First-principles data

Crystal & Method & Ideal work of separation (W_sep) [J/m²] & Shortest nearest-neighbour distance across the interface [Å] & Dipole potential step across the interface [eV] \\
\hline
orthorhombic SrCaSn(001)/hexagonal AgCoO2(0001) & r2SCAN+rVV10 & 2.79 & 2.34 & -1.95 \\
trigonal CaI2(0001)/β-Mg2Si(111) & r2SCAN+rVV10 & 0.240 & 3.18 & -0.392 \\
hexagonal BeO(11-20)/cubic NaF(100) & r2SCAN+rVV10 & 1.04 & 2.06 & 3.11 \\
cubic CaSe(100)/monoclinic ZrO2(111) & r2SCAN+rVV10 & 0.769 & 2.24 & -0.310 \\